DFT results

DFT (r2SCAN) run on TbS (Pm-3m) finished: width of the spectral range with hyperbolic behavior = 0.00 eV, chroma √(a*² + b*²) = 13, perceptual lightness L* = 53, colour coordinate a* = 3, yellowness (b*) = 13, lowest plasma energy Ep over electric-field directions = 5.06 eV
r2SCAN+rVV10 run on MgBiY3Se3 (Pm-3m) finished: width of the spectral range with hyperbolic behavior = 0.00 eV, chroma √(a*² + b*²) = 22, perceptual lightness L* = 41, colour coordinate a* = 10, yellowness (b*) = -19, lowest plasma energy Ep over electric-field directions = 4.32 eV